Calculated properties

DFT-r2SCAN predicts that lithium zirconium oxide (Li₂ZrO₃) in C2/c has a lowest optical phonon frequency at Γ (imaginary shown as negative) of 100.7 cm⁻¹, a mean phonon thermal conductivity κph at a temperature of 300 K of 10.45 W/(m K) and a lattice thermal conductivity (κxx + κyy + κzz)/3 at 300 K with one isotope per element of 10.64 W/(m K). DFT-r2SCAN gives trisodium niobate (Na₃NbO₄) in C2/m a niobium 4d occupation number per atom of 2.6, a normalized first moment of the occupied Nb 4d projected density of states about the VBM of -2.90 eV, an oxygen 2p occupation number per atom of 5.0 and a normalized first moment of the occupied O 2p projected density of states about the VBM of -1.44 eV.